{"compound": "Al14Ca11O32", "space_group": "C2, monoclinic", "system": "calcium-on-aluminum antisite, site 4c at 0.02 0.13 0.29", "method": "r²SCAN with HSE06 band edges", "remark": "further charges may be stable", "photoluminescence linewidth at room temperature for recombination of a conduction-band electron with the defect in charge state 0 [eV]": 0.71}
{"compound": "strontium metaborate", "space_group": "Pbcn, orthorhombic", "system": "oxygen vacancy defect, site 8d at 0.09 0.24 0.59", "method": "r²SCAN with HSE06 band edges", "photoluminescence linewidth at room temperature for recombination of a conduction-band electron with the defect in charge state +1 [eV]": 0.89}
{"compound": "CsHoK2O8P2", "space_group": "P-3m1, trigonal", "system": "potassium-on-holmium antisite", "method": "r²SCAN with HSE06 band edges", "remark": "further charges may be stable", "photoluminescence linewidth at room temperature for recombination of a conduction-band electron with the defect in charge state -1 [eV]": 0.88}
{"compound": "Mg4P6N12S", "space_group": "I-43m", "system": "As on S's site", "method": "r²SCAN with HSE06 band edges", "photoluminescence linewidth at room temperature for recombination of a conduction-band electron with the defect in charge state 0 [eV]": 0.53}
{"compound": "GeNb2O6", "space_group": "Cc, monoclinic", "system": "chlorine atom occupying an oxygen lattice site, site 4a at 0.06 0.08 0.29", "method": "r²SCAN with HSE06 band edges", "remark": "further charges may be stable", "spectral width of the emission at room temperature (h⁺ capture, initial q = 0) [eV]": 0.51}
{"compound": "lanthanum copper oxyselenide", "space_group": "P4/nmm, tetragonal", "system": "selenium vacancy defect", "method": "r²SCAN with HSE06 band edges", "remark": "further charges may be stable", "spectral width of the emission at room temperature (h⁺ capture, initial q = -2) [eV]": 0.35}
{"compound": "Li5O6Re", "space_group": "C2/m, monoclinic", "system": "interstitial oxygen", "method": "r²SCAN with HSE06 band edges", "spectral width of the emission at room temperature (h⁺ capture, initial q = 0) [eV]": 0.73}
{"compound": "hexagonal RbMgF3", "space_group": "P63/mmc", "system": "interstitial Mg", "method": "r²SCAN with HSE06 band edges", "remark": "further charges may be stable", "spectral width of the emission at room temperature (h⁺ capture, initial q = +1) [eV]": 0.75}